According to DFT-r2SCAN, Hf₂CAs in P6₃/mmc (on the lattice of Hf2CSb) has an elastic stiffness c33 of 140.1 GPa, an elastic stiffness c44 of 76.81 GPa, a Hill-averaged Poisson ratio of 0.277, a polycrystalline P-wave velocity of 4.118 km/s, a transverse wave speed cT in a polycrystalline solid of 2.289 km/s and a Debye temperature ΘD from the average sound velocity of 293.2 K.
According to r²SCAN+rVV10, NiPdS₄ in C2/c has a wavelength of the reflectance dip of 550 nm and a reflectance R(λ_dip) of 30 %.
At the r²SCAN+U level, nickel stannate (NiSnO₃) in R-3 (at 300 K) shows a frequency below which phonons contribute 50% of κL of 65 cm⁻¹ and a frequency below which phonons contribute 90% of κL of 183 cm⁻¹.
At the r²SCAN+rVV10 level, CsAuPuTe3 in P21/m shows an energy above hull (E_hull) of 0.0 meV/atom, a cohesive energy Ec of 3.66 eV/atom and a ρ of 7.56 g/cm³.